Calculated properties

RhIn in R-3m by PET-OMAD-S (machine-learned potential) => cell volume V (hexagonal axes, Z = 3) 97.23 Å³, volume per atom 16.21 Å³
CuPt-ordered Ga2PAs in R3m by DFT-LDA => cell volume (hexagonal axes) 253.4 Å³, number of formula units Z 3